calcium pyrotantalate (space group Fd3̄m, No. 227); HSE06 hybrid DFT; computed band gap E_g 3.79 eV
BiSc₂RuO₈ (space group Cmmm, No. 65); r2SCAN meta-GGA; effective mass of holes in the a direction 9.2 m_0; hole eff. mass (c direction) 16 m_0; hole effective mass along b 25 m_0
clinobarylite (BaBe₂Si₂O₇), K substitutional on Ba; r2SCAN with HSE06 band edges (remark: further charges may be stable); number of unpaired electrons per defect of charge 0 1; number of unpaired electrons per defect of charge -1 0.00
La2Ti3O9 (space group P-1); r2SCAN meta-GGA; electron effective mass along a 0.98 m_0; conduction-band effective mass 3° off the ac-plane normal 16 m_0
ordered BaMg₂Sn₁.₅Ge₀.₅ (space group P4̄m2, No. 115); r2SCAN meta-GGA; optical absorption per unit volume of a small spherical particle in water between 400 and 700 nm 11 μm²/μm³; optical absorption per unit volume of a small spherical particle in water between 700 and 1350 nm 9.4 μm²/μm³
ordered Cd₀.₅Zn₀.₅Te (space group I4̄2d, No. 122), Cd self-interstitial; r2SCAN+rVV10 with HSE06 band edges (remark: further charges may be stable); number of unpaired electrons per defect of charge +2 0.00; number of unpaired electrons per defect of charge +1 1; number of unpaired electrons per defect of charge 0 0.00
CaCuZn (space group C2/m, No. 12); r2SCAN meta-GGA; interband ε_2 at 0.5 eV 76; interband ε_2 at 0.75 eV 49; interband ε_2 at 1 eV 30; interband ε_2 at 1.25 eV 22; interband ε_2 at 1.5 eV 21; interband ε_2 at 2 eV 16
Ba₇PtAu₃ (space group Cm, No. 8); r2SCAN meta-GGA; plasma frequency ω_p 1.58 eV; rms electron group velocity at E_F 2.30 ×10⁵ m/s; figure of merit ρ_0λ 48.2 ×10⁻¹⁶ Ω m²; minimum plasma energy ħω_p 1.48 eV; ħω_p (max) 1.67 eV; ρλ product along the best axis 46.3 ×10⁻¹⁶ Ω m²
Sr₄Sn₃O₁₀ (space group I4/mmm, No. 139); r2SCAN meta-GGA; m_e* 0.34 m_0
La4Rh3 (space group I-43d), (321) surface; r2SCAN+rVV10 (remark: perhaps lowered by a distortion); surface energy 1.13 J/m^2
SrMn(AsO₄)₂ (space group C2/m, No. 12); r2SCAN+U; enthalpy of formation -1.95 eV atom⁻¹
film of AlInN₂(110) [wurtzite (10-10)] on MgAl₂Se₄(0001); r2SCAN+rVV10; W_sep 0.381 J/m^2; shortest nearest-neighbor distance across the interface 3.19 Å; interface dipole potential step ΔV 0.404 eV
Fe₃GaGe₂ (space group P6/mmm, No. 191); r2SCAN meta-GGA; pressure derivative of the highest mode frequency 5.1 cm-1/GPa; mode Grüneisen parameter γ(ω_max) 2.05; minimum mode Grüneisen parameter for frequencies at or above 50 cm-1 0.0; K 127 GPa
Ag2SbPS4 (space group Cm); r2SCAN meta-GGA; electron DOS effective mass 1.9 m_0; N_C (300 K) 6.8e+19 cm⁻³; energy offset of the second conduction band from the first 0.42 eV; effective hole mass 1.4 m_0; m*_DOS,h 2.6 m_0; hole effective density of states (Nv) at 300 K 1.1e+20 cm⁻³
LaNiO₂(O₂) (space group P1̄, No. 2); r2SCAN+U; Ni quadrupolar coupling constant C_Q (absolute value) 36.7 MHz; max. NQR freq. (Ni) 18.6 MHz
AlInN₂(100) [wurtzite (11-20)]/AlInAs₂(112) [zincblende (110)] interface; r2SCAN+rVV10 with HSE06 band edges; E_v(AlInN₂) - E_v(AlInAs₂) -1.06 eV; E_c(AlInN₂) - E_c(AlInAs₂) 0.06 eV
Pa₂Os₃Si (space group R3̄m, No. 166); r2SCAN meta-GGA; NN Os–Si separation 2.51 Å; Pa–Pa nearest-neighbor distance 2.86 Å
Nb2As (space group Pnma); r2SCAN meta-GGA; interband ε_2 at 0.5 eV 99; interband ε_2 at 0.75 eV 73; interband ε_2 at 1 eV 46; interband ε_2 at 1.25 eV 34; interband ε_2 at 1.5 eV 25; interband ε_2 at 2 eV 22
Ag₂NiGeS₄ (space group P1, No. 1); r2SCAN meta-GGA; average Bader charge of Ag 0.45 e; average Bader charge of Ni 0.81 e; average Bader charge of Ge 1.39 e; average Bader charge of S -0.78 e
Rb₃ScCr₂S₆ (space group C2/m, No. 12); r2SCAN meta-GGA; n(Rb 4p) per atom summed over filled states 6.0; barycentre of the filled part of the Rb 4p band referenced to the valence band edge E_v -11.19 eV; n(Sc 3d) per atom summed over filled states 1.6; n(Cr 3d) per atom summed over filled states 4.6; barycentre of the filled part of the Cr 3d band referenced to the valence band edge E_v -1.78 eV; n(S 3p) per atom summed over filled states 4.9
GeS2 (space group Fdd2); Boltzmann equation in r2SCAN; r2SCAN BTE coherent share of κ_lat at 300 K 21.00 %; highest-to-lowest directional ratio of lattice thermal conductivity κ_l at 300 K obtained by solving the BTE with r2SCAN force constants 2.32; lattice thermal conductivity along the least conductive direction at 300 K (BTE, r2SCAN) 0.53 W/mK; r2SCAN average phonon linewidth-to-frequency ratio at 300 K 2.8 %; average κ_L (r2SCAN, 300 K) 0.91 W/mK
Y₂NbC₂ (space group C2/c, No. 15); r2SCAN meta-GGA; interband ε_2 at 0.5 eV 30; interband ε_2 at 0.75 eV 32; interband ε_2 at 1 eV 22; interband ε_2 at 1.25 eV 17; interband ε_2 at 1.5 eV 13; interband ε_2 at 2 eV 8.2
BaMg₂FeH₈ (101̄0) (space group P3̄m1, No. 164), outermost layer MgH₂, subsurface 2 H; r2SCAN meta-GGA; computed band gap at the surface 1.78 eV
titanium(III) sulfide (space group P2₁/m, No. 11); r2SCAN meta-GGA; optical absorption per unit volume of a small spherical particle in water between 400 and 700 nm 14 μm²/μm³; optical absorption per unit volume of a small spherical particle in water between 700 and 1350 nm 11 μm²/μm³
half-Heusler ThNiSn; r2SCAN meta-GGA; electron polaron coupling constant α 0.103; electron polaron binding energy E_p 2.0 meV; electron polaron effective mass 0.34 m_0; dimensionless Fröhlich hole–phonon coupling constant 0.126; binding energy E_pol of a hole polaron 2.5 meV; hole polaron effective mass 0.55 m_0
tetragonal platinum(II) sulfide, +1.5% biaxial (001) strain at constant perpendicular cell length; DFT-LDA; minimum optical phonon frequency ω_min at the Γ point (imaginary modes negative) 103.3 1/cm
Y₅AgAl₄ (space group P4/mmm, No. 123); r2SCAN meta-GGA; L* value 81; a* 0.00; b* coordinate in CIELAB colour space 2; CIELAB chroma C* 2
Fe₂IrPt₆ (space group Fmmm, No. 69); r2SCAN meta-GGA; Fe-site V_zz 0.86 ×10²¹ V/m²; quadrupole asymmetry parameter for iron 0.78
Mg₆In₅Ge (space group P2/m, No. 10); r2SCAN meta-GGA; enthalpy of formation -0.11 eV atom⁻¹
monoclinic Dy2O3 (space group C2/m); r2SCAN0, of the electrons alone, at long wavelengths; birefringence 0.036; optical index n 1.934 [experimental value: refractive index 2.035 (B-type, at 589 nm, only one index listed)]
La₆O₆SeS₂ (space group P3̄1m, No. 162); r2SCAN meta-GGA; elastic tensor component C13 69.75 GPa; elastic tensor component C33 165.6 GPa; elastic tensor component C44 62.10 GPa; ν_H 0.283; isotropic aggregate V_P 5.398 km s⁻¹; transverse sound velocity v_t of the polycrystalline aggregate 2.971 km s⁻¹
ZnGaSnSb₃ (space group Imm2, No. 44); r2SCAN+rVV10; interband ε_2 at 0.5 eV 2.3; interband ε_2 at 0.75 eV 2.9; interband ε_2 at 1 eV 4.8; interband ε_2 at 1.25 eV 9.8; interband ε_2 at 1.5 eV 13; interband ε_2 at 2 eV 12